Calculated properties

Calculations on In₂AsTe₃ [Immm, orthorhombic] with r²SCAN+rVV10 yield a unit cell volume (12 atoms) of 339.7 Å³.

Calculations on BaZnO₂ [P6₃/mmc, hexagonal] with r2SCAN yield a unit cell volume of 172.2 Å³, a number of formula units Z of 2 and a volume per atom of 21.52 Å³.

With MS-B86bl, we obtain for MnIrRhSn [Pmmm] (remark: not the ground state) a unit cell volume of 61.33 Å³, a number of atoms in the cell of 4 and a volume per atom of 15.33 Å³.

Calculations on Cs₂CF₆ [P4̄, tetragonal] with r2SCAN yield a unit cell volume (9 atoms) of 193.5 Å³.